Simulation summary

Q: What does PET-MAD corrected by r2SCAN, by classical dynamics give for ordered Cs0.5Rb0.5PbF3 (Pmc2_1, #26) (element: F, temperature: 800, vacancies: 0) (remark: an upper limit, from simulated cells that differ widely)?
A: The log10 of F's tracer diffusion coefficient (or its upper limit) at 800 K in the perfect crystal, in dynamics under a potential corrected by DFT is -6.43 cm²/s and the log ionic conductivity of F (or its upper limit) at 800 K in the perfect crystal is -1.72 log₁₀ of S/cm.